DFT results

1. AlGaInP3 (P3m1): PET-OMat-S (machine-learned potential) conventional cell volume (Z = 1) 135.9 Å³